Computed values

* CsSnH3 (cesium tin hydride) (space group #160): DD-r2SCANH with spin-orbit coupling bandgap difference (lowest direct − fundamental, DD-r2SCANH) 0.00 eV
* AgBiCr2O8 (silver bismuth chromium oxide) (space group #82), (112) surface plane, top layer O, then O, O and O, from the bulk band edges: HSE06 surface ionisation energy 8.0 eV